Calculated properties

| crystal | symmetry | method | result |
|---|---|---|---|
| AuUI6 | C2/m | r²SCAN+rVV10 | net moment 0.12 μB/atom |
| Ga2InMg6 | Immm | r2SCAN | resistivity times mean free path along worst axis 17.9 ×10⁻¹⁶ Ω m² |